DFT results

formula & symmetry & system & theory & mean atomic volume [Å³ per atom] \\
\hline
AlGaN2 & P3m1 & +2% biaxial strain in the (0001) plane & rSCAN & 11 \\
CuUSi & P63/mmc & - & r²SCAN & 19 \\
CuCsF3 & Pbcn & - & r²SCAN & 18 \\
MnCoP2O7 & C2 & - & r²SCAN & 11 \\
InCu2Sb & P-6m2 & - & r²SCAN & 19 \\
GaAl2N3 & Immm & - & PET-OMat-S+D3(BJ) (machine-learned potential) & 9 \\
LiBa2O2Br & P3m1 & - & r²SCAN+rVV10 & 24 \\
TiPdBa2O5 & P4/mmm & - & r²SCAN+rVV10 & 14 \\
ScLiK2H6 & Fm-3m & - & r²SCAN+rVV10 & 14 \\
CoWAs8 & P-31c & - & GGA-PBE & 18 \\
FeMnCsTe3 & Imm2 & - & r²SCAN+rVV10 & 36 \\
RuPo2 & Pa-3 & - & r²SCAN+rVV10 & 25 \\